Simulation summary

PBEsol, quasi-harmonic to first order, at constant pressure predicts that actinium ruthenium silicide (AcRu₂Si₂) (space group I4/mmm) has a constant-pressure heat capacity at 300 K calculated with PBEsol of 113.5 J/(mol K).